zinc-blende GaP by MACE-MPA-0 (machine-learned potential) => unit-cell volume 167.1 Å³, number of atoms in the cell 8
ZnCeSi in P6₃/mmc, hexagonal by DFT (r2SCAN) => unit-cell volume (6 atoms) 129.2 Å³
VZrI₆ in P3̄1m, trigonal by r2SCAN+D4 => unit-cell volume (Z = 1) 309.7 Å³
SnRb₂H₆ in P3̄m1, trigonal by DFT (PBEsol) => unit-cell volume 137.4 Å³, number of atoms in the cell 9
GaIn4N5 in Imm2 by DFT (r2SCAN) => unit-cell volume (20 atoms) 293.6 Å³, volume per atom 14.68 Å³
MgBaOS in P6₃mc, hexagonal by DFT (PBEsol) => unit-cell volume (Z = 2) 176.1 Å³, volume per atom 22.01 Å³
AlBiO₃ in C2/m, monoclinic by DFT (PBE) => unit-cell volume 260.0 Å³, number of atoms in the cell 20
Al₂Be₃Co in P6₃/mmc, hexagonal by DFT (r2SCAN) => unit-cell volume 123.8 Å³, number of formula units Z 2